{"compound": "CoNi5", "space_group": "P4/mmm", "system": "+0.8% uniaxial strain along [110]", "method": "r²SCAN", "net spin moment [μB/atom]": 0.93}
{"compound": "NaAg2CeCl8", "space_group": "P2/m, No. 10", "method": "r2SCAN+rVV10", "net spin moment [μB/atom]": 0.00}
{"compound": "Rb2UNbO6", "space_group": "Fm-3m, No. 225", "method": "r2SCAN+U", "net spin moment [μB/atom]": 0.00}
{"compound": "FeSiO3", "space_group": "Pbca", "method": "r2SCAN+U+rVV10", "net spin moment [μB/atom]": 0.00}
{"compound": "InMoSbO6", "space_group": "P42nm, No. 102", "method": "r²SCAN", "net spin moment [μB/atom]": 0.00}
{"compound": "Ba2UMnS6", "space_group": "Fm-3m, No. 225", "method": "r²SCAN", "net spin moment [μB/atom]": 0.50}
{"compound": "HfMnAs2", "space_group": "P-3m1, No. 164", "method": "r²SCAN", "net spin moment [μB/atom]": 1.03}
{"compound": "ScMn3Pt12", "space_group": "P4/mmm, No. 123", "method": "r²SCAN", "net spin moment [μB/atom]": 0.86}
{"compound": "ReIr2", "space_group": "P63/mmc, No. 194", "method": "r2SCAN+rVV10", "net spin moment [μB/atom]": 0.00}
{"compound": "SbO(AsO4)", "space_group": "Pnma", "method": "r2SCAN+rVV10", "net spin moment [μB/atom]": 0.00}
{"compound": "Ni2RhAl", "space_group": "P4/mmm", "system": "on the lattice of Pt2RhAl", "method": "PBEsol", "net spin moment [μB/atom]": 0.25}
{"compound": "Mn3CoGa4", "space_group": "P4/mmm", "method": "r²SCAN", "remark": "doubtful", "net spin moment [μB/atom]": 1.15}